formula, space group, system, method, (112̄0) out-of-plane strain [%]
BaMgPd₂Zn₂, P3̄m1, +1% biaxial strain in the (11-20) plane, DFT-r2SCAN, -1.017